First-principles data

Ag2BiScSe4 (Amm2); vdW-DF-cx; calculated band gap: 0.73 eV